r2SCAN+rVV10 gives Hg3K2Ge2Se8 (320) (space group Aea2, No. 41) (remark: perhaps lowered by a distortion) a surface energy of 0.38 J/m².